First-principles data

compound; space group; method; result
BiK6SbS8; Cm, #8; PET-OMat-S+D3(BJ) (machine-learned potential); "volume of the unit cell 906.9 Å³; number of atoms in the cell 32"
AlLaF6; R-3, #148; DFT-r2SCAN; "conventional cell volume (hexagonal axes) 272.6 Å³; number of formula units Z 3"